First-principles data

Compound; Symmetry; Theory; Volume of the unit cell [Å³]; Number of atoms in the cell; Volume per atom [Å³]
Hf4NiSi; I422; SCAN; 212.7; 12; 17.73